First-principles data

According to r2SCAN+rVV10, AgGaSnO2 (P-3) has a unit cell volume (30 atoms) of 456.9 Å³ and a volume per atom of 15.23 Å³.
At the r2SCAN+U level, Mn3Fe9O16 (Pm) shows a unit cell volume of 309.1 Å³ and a number of formula units Z of 1.